With r2SCAN meta-GGA, we obtain for CuGa2 with 3/7 substitution of Cu atoms by Zn a relative formation volume of -6.31 %, a formation enthalpy of -0.0135 eV/atom and a signed distance to the convex hull of competing phases (negative if stable) of 0.039 eV/atom.

Calculations on Cu9Al4 in which Au and Sn respectively replace 11 of 36 Cu and 3 of 16 Al atoms with r2SCAN meta-GGA yield a relative formation volume of -4.54 %, a formation enthalpy of -0.223 eV/atom and a signed distance to the convex hull of competing phases (negative if stable) of 0.010 eV/atom.

Calculations on Cu3Sn with Zn on 15 of 30 Cu sites and In on 3 of 10 Sn sites with r2SCAN meta-GGA (remark: it fails the test of stability) yield a relative formation volume of -3.79 %, a formation enthalpy of 0.0266 eV/atom and a signed distance to the convex hull of competing phases (negative if stable) of 0.1170 eV/atom.

Calculations on Ag5Zn8 with r2SCAN meta-GGA yield a relative formation volume of -0.83 %, a formation enthalpy of -44.6 kJ/mol and a signed distance to the convex hull of competing phases (negative if stable) of -14.7 kJ/mol.